Calculated properties

With PET-MAD-S 1.6 (machine-learned potential), we obtain for hexagonal Bi2ZnNb6 in P-62m, hexagonal (on the lattice of Zr6ZnBi2) an elastic constant C44 of 33.61 GPa, a Poisson's ratio (Voigt–Reuss–Hill average) of 0.316, a longitudinal sound speed in the polycrystalline material of 3.181 km/s, a transverse wave speed c_T in a polycrystalline solid of 1.649 km/s and an elastic Debye temperature θ_D of 193.6 K.

With optB88-vdW, we obtain for tetragonal TlHg2LiSe4 in I-42m, tetragonal an elastic constant C44 of 16.37 GPa, a Γ-point frequency of the computational cell's topmost phonon branch of 340.4 cm⁻¹, a Poisson's ratio (Voigt–Reuss–Hill average) of 0.367, a longitudinal sound speed in the polycrystalline material of 2.731 km/s, a transverse wave speed c_T in a polycrystalline solid of 1.253 km/s and an elastic Debye temperature θ_D of 135.9 K.

With PET-OMAD-S (machine-learned potential), we obtain for RuPt5Pd4 in P4/mmm an elastic constant C44 of 83.43 GPa, a Poisson's ratio (Voigt–Reuss–Hill average) of 0.360, a longitudinal sound speed in the polycrystalline material of 4.494 km/s, a transverse wave speed c_T in a polycrystalline solid of 2.104 km/s and an elastic Debye temperature θ_D of 288.6 K.

With PET-OMat-S (machine-learned potential), we obtain for rhombohedral FeMn3Hf2 in R-3m, rhombohedral an elastic constant C44 of 62.55 GPa, a Poisson's ratio (Voigt–Reuss–Hill average) of 0.345, a longitudinal sound speed in the polycrystalline material of 4.358 km/s, a transverse wave speed c_T in a polycrystalline solid of 2.119 km/s and an elastic Debye temperature θ_D of 293.7 K.

Calculations on CsLiIn4Bi2 in P3m1 with MACE-MPA-0 (machine-learned potential) yield an elastic constant C44 of 4.69 GPa, a Poisson's ratio (Voigt–Reuss–Hill average) of 0.392, a longitudinal sound speed in the polycrystalline material of 1.814 km/s, a transverse wave speed c_T in a polycrystalline solid of 0.764 km/s and an elastic Debye temperature θ_D of 78.97 K.

Calculations on rhombohedral Ga8PAs3Sb4 in R3m, rhombohedral with PBEsol yield an elastic constant C44 of 31.88 GPa, a Poisson's ratio (Voigt–Reuss–Hill average) of 0.249, an empirically predicted hardness H_V of 5.432 GPa, a longitudinal sound speed in the polycrystalline material of 4.485 km/s, a transverse wave speed c_T in a polycrystalline solid of 2.593 km/s and an elastic Debye temperature θ_D of 292.2 K.

With PET-MAD-S 1.6 (machine-learned potential), we obtain for CuGaCl4 in I-4 an elastic constant C44 of 12.95 GPa, a Poisson's ratio (Voigt–Reuss–Hill average) of 0.237, a longitudinal sound speed in the polycrystalline material of 2.616 km/s, a transverse wave speed c_T in a polycrystalline solid of 1.536 km/s and an elastic Debye temperature θ_D of 173.5 K.

Calculations on hexagonal PtSc6Te2 in P-62m, hexagonal with PET-MAD-S 1.6 (machine-learned potential) yield an elastic constant C44 of 53.66 GPa, a Poisson's ratio (Voigt–Reuss–Hill average) of 0.285, a longitudinal sound speed in the polycrystalline material of 4.499 km/s, a transverse wave speed c_T in a polycrystalline solid of 2.466 km/s and an elastic Debye temperature θ_D of 291.3 K.